GGA-PBEsol run on Sc4InN5 (#166) finished: unit cell volume (hexagonal axes) = 344.1 Å³, number of atoms in the cell = 30, volume per atom = 11.47 Å³
PET-OMat-S+D3(BJ) (machine-learned potential) run on Sb2Se3S (Cm) finished: unit cell volume (24 atoms) = 608.1 Å³
GGA-PBE run on Ba2Ti2N3F3 (#115) finished: unit cell volume = 142.1 Å³, number of atoms in the cell = 10, volume per atom = 14.21 Å³
r²SCAN run on Ag5ScF8 (#12) finished: unit cell volume = 433.0 Å³, number of atoms in the cell = 28
r²SCAN run on BaSrPdAg (Amm2) finished: unit cell volume = 250.4 Å³, number of formula units Z = 2, volume per atom = 31.30 Å³
r²SCAN run on 2H-ZnSe finished: unit cell volume = 91.04 Å³, number of atoms in the cell = 4
r²SCAN+rVV10 run on Ba2InO3Cl (#129) finished: unit cell volume (Z = 2) = 266.3 Å³
SevenNet-l3i5 (machine-learned potential) run on MgY2S3 (#164) finished: unit cell volume = 123.5 Å³, number of atoms in the cell = 6, volume per atom = 20.58 Å³
GGA-PBEsol run on SrCd2Sn2 (#139) finished: unit cell volume (10 atoms) = 276.0 Å³
optB88-vdW run on LiBiS2 (#166) finished: unit cell volume (hexagonal axes) = 263.9 Å³, number of atoms in the cell = 12, volume per atom = 21.99 Å³
r²SCAN run on NiPt3 (#47) finished: unit cell volume = 57.38 Å³, number of atoms in the cell = 4
r²SCAN run on skutterudite-type NiP3 finished: unit cell volume (Z = 8) = 473.9 Å³
GGA-PBEsol run on elpasolite Cs2NaYBr6 finished: unit cell volume (Z = 4) = 1413 Å³
r²SCAN+rVV10 run on Cs2PdSb2 (#63) finished: unit cell volume = 768.2 Å³, number of formula units Z = 4
vdW-DF3-opt2 run on Sr3NF3 (#221) finished: unit cell volume = 135.4 Å³, number of formula units Z = 1
rVV10 run on AgAuS (#11) finished: unit cell volume = 139.6 Å³, number of formula units Z = 2